Simulation summary

Compound  Space group  Functional  Result
hexagonal GaAgZr  P6̄2m  N12  unit cell volume (9 atoms) 163.6 Å³; volume per atom 18.18 Å³
MnRuZn2  I4/mmm  r²SCAN  volume of the conventional unit cell (Z = 2) 109.3 Å³
cubic Mg₆W  Fm3̄m  GGA-PBEsol  volume of the conventional unit cell (Z = 4) 603.6 Å³; volume per atom 21.56 Å³
TaNbVN3  Amm2  SevenNet-0 (machine-learned potential)  unit cell volume 125.6 Å³; number of formula units Z 2; volume per atom 10.47 Å³
cubic AuW₃  Pm3̄n  HISS  volume of the unit cell 126.6 Å³; number of formula units Z 2
Ca2GeN2  P42/mbc  r²SCAN  unit cell volume (40 atoms) 624.4 Å³
monoclinic Ta₃ZrN₆  P2₁/m  r²SCAN  unit cell volume 219.2 Å³; number of formula units Z 2
orthorhombic ZrHfN₂  Fdd2  GGA-PBEsol  cell volume V 741.3 Å³; number of atoms in the cell 64
alpha-tungsten trioxide  P4/nmm  HSE  unit cell volume (8 atoms) 111.0 Å³; volume per atom 13.88 Å³
NaBaZrF7  Pnma  r²SCAN  conventional cell volume (Z = 4) 558.8 Å³
rhombohedral YbNaS₂  R3̄m  HSE  unit cell volume (hexagonal axes) 264.4 Å³; number of atoms in the cell 12
Ba2GaAsP  Pmmn  r²SCAN  cell volume 310.6 Å³; number of formula units Z 2